Simulation summary

SrTeSe2 (Pm) / r2SCAN and r2SCAN+rVV10 / highest polar longitudinal frequency: 204 cm-1
CaAl₂Sb₂O₇ (R32) / r²SCAN / highest polar longitudinal frequency: 992 cm-1
RbLaW₂O₈ (C2/m) / r²SCAN / highest polar longitudinal frequency: 943 cm-1
BaLuCuFeO5 (P4mm) / r2SCAN+U and HSE06 / highest polar longitudinal frequency: 683 cm-1
SrZnO₂ (Pnma) / r²SCAN / highest polar longitudinal frequency: 654 cm-1
antifluorite Rb₂Te / r2SCAN and r2SCAN+rVV10 / highest polar longitudinal frequency: 113 cm-1
FeV(P₂O₇)₂ (P1) / r2SCAN+U and HSE06 / highest polar longitudinal frequency: 1285 cm-1
Eu₂HoTaO₆ (P2₁/c) / r2SCAN and HSE06 / highest polar longitudinal frequency: 676 cm-1
α-ZnP₂ / r²SCAN / highest polar longitudinal frequency: 481 cm-1
nabimusaite (KCa₁₂Si₄O₁₈(SO₄)₂F) / r²SCAN / highest polar longitudinal frequency: 1169 cm-1
CsSmSiS₄ (P2₁2₁2₁) / r2SCAN and r2SCAN+rVV10 / highest polar longitudinal frequency: 587 cm-1
alpha-VTeO4 (P21/c) / r2SCAN+U+rVV10 and HSE06 / highest polar longitudinal frequency: 1003 cm-1
MnPtF₆ (R3̄) / r2SCAN+U and HSE06 / highest polar longitudinal frequency: 637 cm-1
MnCN2 (R-3m) / r2SCAN and HSE06 / highest polar longitudinal frequency: 2230 cm-1
Ag2HgGeSe2S2 (C2) / r2SCAN and r2SCAN+rVV10 / highest polar longitudinal frequency: 394 cm-1
GeMoO4 (I41md) / r2SCAN+U and HSE06 / highest polar longitudinal frequency: 769 cm-1
ordered Hf₀.₅Zr₀.₅SiO₄ (I4̄m2) / r²SCAN / highest polar longitudinal frequency: 1105 cm-1
Cr₃O₈ (C2/m) / r2SCAN+U+rVV10 and HSE06 / highest polar longitudinal frequency: 1092 cm-1
Ca₂PtO₄ (Pbam) / r²SCAN / highest polar longitudinal frequency: 630 cm-1
AgRhF₆ (P2₁/c) / PBEsol+U / highest polar longitudinal frequency: 659 cm-1
Li₂NiO₃ (C2/m) / r2SCAN+U / highest polar longitudinal frequency: 697 cm-1
BaO (P63/mmc) / r2SCAN and r2SCAN+rVV10 / highest polar longitudinal frequency: 431 cm-1 [experimental value: BaO (rock salt, Fm-3m): zone-centre LO phonon = 13.02 THz, or 434.3 cm⁻¹ (300 K, inelastic neutron scattering)]
ScAlTeO6 (P-31c) / r²SCAN / highest polar longitudinal frequency: 799 cm-1
BaInAlTe₄ (P4/nbm) / r2SCAN and r2SCAN+rVV10 / highest polar longitudinal frequency: 328 cm-1
Sr2CuCrO3S (P4/nmm) / r2SCAN and HSE06 / highest polar longitudinal frequency: 704 cm-1
CaGa₂P₂ (P6₃/mmc) / r²SCAN / highest polar longitudinal frequency: 361 cm-1
Na₃RuH₇ (P4₂/mnm) / r²SCAN / highest polar longitudinal frequency: 2083 cm-1
Sr4BiO(PO4)3 (P21/m) / r²SCAN (remark: has imaginary modes) / highest polar longitudinal frequency: 1130 cm-1
Pr2Fe2O3S2 (I4/mmm) / r2SCAN and HSE06 / highest polar longitudinal frequency: 567 cm-1
ZnIr₂Se₄ (Fd3̄m) / r²SCAN / highest polar longitudinal frequency: 251 cm-1
CoSO4 (Cmcm) / r2SCAN+U and HSE06 / highest polar longitudinal frequency: 1254 cm-1
BiIrTe (P2₁3) / r²SCAN / highest polar longitudinal frequency: 192 cm-1